DFT (r2SCAN) gives Cd4O5Zn (space group I4, no. 79) a highest LO frequency of the IR-active modes of 493 1/cm.
r2SCAN and r2SCAN+rVV10 gives O2Se (space group P2_12_12_1, no. 19) a highest LO frequency of the IR-active modes of 975 1/cm.
DFT (r2SCAN) predicts that BiNb3O24P6 (space group R3, no. 146) has a highest LO frequency of the IR-active modes of 1252 1/cm.
DFT (r2SCAN) gives K4O4Pb (space group P-1, no. 2) a highest LO frequency of the IR-active modes of 582 1/cm.
DFT (r2SCAN) gives Na2B2Se7 (space group C2/c) a highest LO frequency of the IR-active modes of 679 1/cm.
r2SCAN+U and HSE06 predicts that BiMn2O6P (space group Pnma, no. 62) has a highest LO frequency of the IR-active modes of 1120 1/cm.
r2SCAN and r2SCAN+rVV10 predicts that Cs3Ho2Br9 (space group R-3c) has a highest LO frequency of the IR-active modes of 210 1/cm.
r2SCAN and HSE06 predicts that Cu2MgO8P2 (space group P1, no. 1) has a highest LO frequency of the IR-active modes of 1203 1/cm.
r2SCAN+U and HSE06 gives Mn4SnH2Si4B2O18 (space group P-1) a highest LO frequency of the IR-active modes of 3515 1/cm.
r2SCAN+U and HSE06 predicts that Pb3Fe2F12 (space group P-1) has a highest LO frequency of the IR-active modes of 594 1/cm.
DFT (r2SCAN) gives HfO4Ti (space group P2/c, no. 13) a highest LO frequency of the IR-active modes of 832 1/cm.
r2SCAN+rVV10 and HSE06 predicts that Ba2GdCl7 (space group P21/c) has a highest LO frequency of the IR-active modes of 265 1/cm.